triclinic GaInSe₂Te₂Zn (space group P1) was studied in r2SCAN+rVV10, where its phonon entropy S_ph(50 K) equals 46.9 J/(mol K), its phonon entropy S_ph(100 K) equals 115.5 J/(mol K), its phonon entropy S_ph(200 K) equals 216.3 J/(mol K), its phonon entropy S_ph(298 K) equals 281.4 J/(mol K), its phonon entropy S_ph(600 K) equals 401.1 J/(mol K) and its phonon entropy S_ph(1000 K) equals 489.3 J/(mol K).